First-principles data

rubidium silver vanadium telluride (RbAgVTe₃) in P2₁/m / r2SCAN+rVV10 / distance between the nearest vanadium and tellurium atoms 2.68 angstrom / distance between the nearest silver and tellurium atoms 2.72 angstrom / distance between the nearest rubidium and tellurium atoms 3.61 angstrom
lithium manganese iron oxide (Li₄MnFe₃O₈) in C2/m / r2SCAN+U / distance between the nearest manganese and oxygen atoms 1.95 angstrom / distance between the nearest iron and oxygen atoms 2.00 angstrom / distance between the nearest lithium and oxygen atoms 2.07 angstrom
Rh-Pt-Ag compound RhPt₂Ag in P4/mmm / r2SCAN meta-GGA / distance between the nearest rhodium and platinum atoms 2.73 angstrom / shortest Ag–Ag bond length 2.77 angstrom
CuCoOS in P2₁/m / r2SCAN meta-GGA / distance between the nearest copper and oxygen atoms 1.89 angstrom / distance between the nearest cobalt and sulfur atoms 2.27 angstrom
Ir-Pd-Zn-Ga compound IrPdZnGa in P4mm / r2SCAN meta-GGA / distance between the nearest iridium and gallium atoms 2.58 angstrom / distance between the nearest iridium and zinc atoms 2.64 angstrom / distance between the nearest palladium and gallium atoms 2.64 angstrom
PrCo2In in Pmma / r2SCAN meta-GGA / shortest Co–Co bond length 2.45 angstrom / distance between the nearest cobalt and indium atoms 2.80 angstrom / distance between the nearest praseodymium and cobalt atoms 2.80 angstrom
thorium chromium boride (ThCrB₄) in Pbam / r2SCAN meta-GGA / shortest B–B bond length 1.70 angstrom / distance between the nearest chromium and boron atoms 2.32 angstrom / distance between the nearest thorium and boron atoms 2.72 angstrom
Hf-Au compound HfAu₃ in I4/mmm / r2SCAN meta-GGA / shortest Au–Au bond length 2.90 angstrom / distance between the nearest hafnium and gold atoms 2.90 angstrom